DFT results

CoPtSi (space group F-43m), neutral Co vacancy, 24-atom cell by MS-B86bl => average DOS within approximately ±0.4 eV of the Fermi level 0.513 states/eV per atom
La4CoIr3Ge4 (space group I-42m) by PBEsol => average DOS within approximately ±0.4 eV of the Fermi level 0.682 states/eV per atom, near-E_F spin polarization 9.98 %, Hill shear modulus 37.28 GPa, VRH-averaged elastic modulus E 95.97 GPa, highest Gamma-point phonon wavenumber of the calculated cell 235.3 1/cm, maximum atom-resolved spin moment 0.589 Bohr magnetons